Calculated properties

Calculations on TlTeF5 (P21/m) with r²SCAN yield a net magnetic moment of 0.00 μB per formula unit.